Computed values

- CeRuOs in Imma: DFT (r2SCAN) volume of the unit cell 216.8 Å³, number of atoms in the cell 12, volume per atom 18.07 Å³